First-principles data

SrPd2Ga [Pmmn] by MACE-MPA-0 (machine-learned potential) => volume of the unit cell (Z = 2) 180.6 Å³